MACE-MPA-0 (machine-learned potential) run on TaNbSe5 [C2/m] finished: unit cell volume = 791.8 Å³, number of formula units Z = 4
GGA-PBEsol run on Sc5SbSe4 [Immm, No. 71] finished: unit cell volume = 412.3 Å³, number of formula units Z = 2, volume per atom = 20.61 Å³
vdW-DF-cx run on scandium aluminum indium nitride Sc4AlInN6 [Cmmm, No. 65] finished: unit cell volume (Z = 2) = 266.5 Å³, volume per atom = 11.10 Å³
GGA-PBEsol run on magnesium hafnium nitride MgHfN2 [R-3m, No. 166] finished: unit cell volume (hexagonal axes) = 132.5 Å³, number of atoms in the cell = 12
GGA-PBEsol run on Cr-Zn-Ir compound CrZn3Ir5 [Imm2, No. 44] finished: unit cell volume = 242.6 Å³, number of atoms in the cell = 18
r2SCAN+rVV10 run on calcium phosphide Ca5P8 [C2/m, No. 12] finished: unit cell volume (Z = 2) = 578.2 Å³
DFT-LDA run on AgCuZnSiTeSe3 [P1] finished: unit cell volume = 183.3 Å³, number of formula units Z = 1
optB88-vdW run on alpha-diplatinum silicide finished: unit cell volume = 95.40 Å³, number of atoms in the cell = 6, volume per atom = 15.90 Å³
GGA-PBEsol run on Cu2AsF [P-4m2] finished: unit cell volume = 58.53 Å³, number of atoms in the cell = 4
OFR2 run on Zr3TaC [Pm-3m] finished: unit cell volume = 92.89 Å³, number of formula units Z = 1
BEEF-vdW run on lithium thallium zirconium fluoride LiTlZrF6 [P312, No. 149] finished: unit cell volume (9 atoms) = 166.4 Å³
rev-vdW-DF2 run on As2S2Se [R-3m] finished: unit cell volume (hexagonal axes) = 319.8 Å³, number of formula units Z = 3, volume per atom = 21.32 Å³
optB88-vdW run on Sc5In2N7 [C2/m] finished: unit cell volume = 334.2 Å³, number of formula units Z = 2
r²SCAN run on Sc5Mg2Rh2Au [P4/mbm] finished: unit cell volume = 418.2 Å³, number of atoms in the cell = 20
HSE run on strontium tin fluoride SrSnF6 [Fm-3m, No. 225] finished: unit cell volume = 674.0 Å³, number of formula units Z = 4
GGA-PBEsol run on Al4Te3S3 [Cm, No. 8] finished: unit cell volume = 543.7 Å³, number of formula units Z = 2
AM05 run on C15 HfNi2 [Fd-3m] finished: unit cell volume (24 atoms) = 318.4 Å³, volume per atom = 13.27 Å³
DFT-LDA run on Hf-Cu-In compound HfCu2In [Fm-3m, No. 225] finished: unit cell volume = 242.8 Å³, number of atoms in the cell = 16
r2SCAN+U run on potassium manganese gold chloride KMnAuCl6 [I-4, No. 82] finished: unit cell volume (18 atoms) = 514.8 Å³, volume per atom = 28.60 Å³
HSEsol run on yttrium scandium oxide Y3ScO [Pm-3m, No. 221] finished: unit cell volume = 112.4 Å³, number of atoms in the cell = 5
HSE06+D3 run on CaC2 [P63/mmc] finished: unit cell volume = 112.3 Å³, number of atoms in the cell = 6
PET-OMat (a learned potential that was trained on PBE), at its own relaxed structure and not DFT's run on Er-Au compound ErAu2 [I4/mmm, No. 139] finished: unit cell volume = 124.3 Å³, number of atoms in the cell = 6
r²SCAN run on copper zirconium molybdenum nitride CuZr2MoN4 [P-1, No. 2] finished: unit cell volume (32 atoms) = 393.3 Å³, volume per atom = 12.29 Å³
GGA-PBEsol run on cubic barium stannate [Pm-3m, No. 221] finished: unit cell volume (5 atoms) = 70.10 Å³, volume per atom = 14.02 Å³
r²SCAN run on Ti3O5 [C2/m] finished: unit cell volume = 346.2 Å³, number of atoms in the cell = 32
MACE-MPA-0 (machine-learned potential) run on Al2GaAsSb2 [Imm2, No. 44] finished: unit cell volume (Z = 2) = 331.9 Å³
r²SCAN run on Ta2MoFe6 [P-6m2] finished: unit cell volume (36 atoms) = 480.6 Å³
optB88-vdW run on Ga2In2AgLi2NaS8 [C2, No. 5] finished: unit cell volume = 754.5 Å³, number of formula units Z = 2
r2SCAN+rVV10 run on BeTe [P42/mnm] finished: unit cell volume (Z = 4) = 188.9 Å³
GGA-PBEsol run on potassium rubidium bromide KRb5Br6 [Cm, No. 8] finished: unit cell volume (Z = 2) = 941.3 Å³
MACE-MPA-0 (machine-learned potential) run on Ni-Cu-Sn compound Ni3Cu3Sn2 [Pmm2, No. 25] finished: unit cell volume (Z = 1) = 108.8 Å³
r²SCAN run on Ti-Fe-Au compound TiFe4Au [F-43m, No. 216] finished: unit cell volume (Z = 4) = 322.6 Å³